Calculated properties

* hafnium indium carbide (Hf2InC) [R3m]: DFT-PBEsol unit cell volume (hexagonal axes) 206.8 Å³, number of formula units Z 3
* Ge1 Mo1 Si1 [P4/mmm]: DFT (r2SCAN) unit cell volume 85.14 Å³, number of formula units Z 2
* SrNiS2O [Cmcm]: r²SCAN+rVV10 unit cell volume 336.9 Å³, number of atoms in the cell 20
* PdPtBr4 [R-3]: r²SCAN+rVV10 unit cell volume (hexagonal axes, 54 atoms) 1628 Å³, volume per atom 30.14 Å³